Simulation summary

tetragonal Ru2Co2Ag (space group I4mm, #107), keeping the Ru2Co2Cu lattice / PBEsol+DMFT / γ 22.915 mJ/(mol K²)
monoclinic NbWGe2Si2 (space group C2/m, #12), under an applied pressure of 2.5 GPa / PBEsol+DMFT / γ 3.858 mJ/(mol K²)
TaNiCo2Cu2 (space group Imm2) / PBEsol+DMFT / γ 27.228 mJ/(mol K²)
YScZn2Sn2 (space group P63/mmc) / r2SCAN / hull distance 30 meV/atom / atomisation energy per atom 3.51 eV per atom / Fermi-level density of states 0.18 per eV per atom / bare Sommerfeld coefficient 2.52 mJ/(mol K²) / mass per unit volume 6.38 g/cm³ / formation energy with SOC -0.579 eV per atom